DFT results

We ran r2SCAN on Sr2AuGa4Al3 (P-4m2) and found that its energy above hull (E_hull) is 67 meV atom⁻¹, its cohesive energy Ec is 3.37 eV/atom, its density of states at the Fermi level is 0.27 per eV per atom, its γ_bare is 6.2 mJ/(mol K²), its D_calc is 5.75 g cm⁻³ and its DFT+SOC formation energy is -0.462 eV/atom.
When Rh2TaSn (I4/mmm) is calculated with r2SCAN, the energy above hull (E_hull) is 80 meV atom⁻¹, the cohesive energy Ec is 6.00 eV/atom, the density of states at the Fermi level is 0.66 per eV per atom, the γ_bare is 6.24 mJ/(mol K²), the D_calc is 13.06 g cm⁻³ and the DFT+SOC formation energy is -0.477 eV/atom.
When NdPd2Ge2 (I4/mmm) is calculated with PBEsol+DMFT, the linear specific heat coefficient γ is 6.010 mJ/(mol K²).
When VZn6 (Fm-3m) is calculated with r2SCAN, the energy above hull (E_hull) is 44 meV atom⁻¹, the cohesive energy Ec is 1.95 eV/atom, the density of states at the Fermi level is 0.45 per eV per atom, the γ_bare is 7.49 mJ/(mol K²) and the D_calc is 6.76 g cm⁻³.